With DFT (LDA), we obtain for Pd₂AlSn₃ in Pn3̄m (remark: doubtful: it includes the strain energy of another functional's geometry) a ΔE_mix vs. Fm3̄m PdAl₂ and Fm3̄m PdSn₂ of 27.86 meV/atom.